Q: What does hybrid DFT (HSE06) give for SnBaK2Te4 [#121]?
A: The computed band gap is 1.64 eV.

Q: What does r2SCAN+U give for Ba2TiMoO6 [I4/mmm]?
A: The maximum sphere-projected spin moment is 1.05 μ_B.

Task: estimate the DFT (r2SCAN) result for strontium orthosilicate (Sr<sub>2</sub>SiO<sub>4</sub>) [Fddd].
Answer: conduction-band effective mass 0.44 m_0

Task: estimate the DFT (r2SCAN) result for Sn<sub>4</sub>In<sub>2</sub>NiY<sub>2</sub> [Cmmm].
Answer: bulk modulus 67 GPa

Q: What does DFT-PBEsol give for GaInCdSe<sub>2</sub>Te<sub>2</sub> [C2] (under 4 GPa pressure) (remark: doubtful)?
A: The static relative permittivity is 12.8.

Task: estimate the DFT (r2SCAN) result for Zn4O3S [I-42m].
Answer: electron Fröhlich parameter α<sub>e</sub> 0.650, electron-polaron binding energy E<sub>b</sub> 40 meV, polaron-renormalized electron effective mass 0.21 m_0, Fröhlich polaron coupling constant for holes 1.82, polaron binding energy for holes 115 meV and m<sub>pol</sub> (holes) 2.4 m_0

Q: What does OFR2 give for neutral V<sub>C</sub> (next to 4 Ta and 1 Ti) in TiTa<sub>3</sub>C<sub>3</sub>Si [Cm] (24-atom supercell)?
A: The average DOS within approximately ±0.4 eV of the Fermi level is 0.382 states/eV per atom.

Task: estimate the hybrid DFT (HSE06) result for Ge<sub>3</sub>SeS<sub>2</sub> [P2<sub>1</sub>/m].
Answer: clamped-ion dielectric permittivity ε(∞) 12.0, optical index n 3.46, birefringence δ 0.435, sub-gap reflectivity R 0.304 and α<sub>e</sub> 24.4 Å³ per formula unit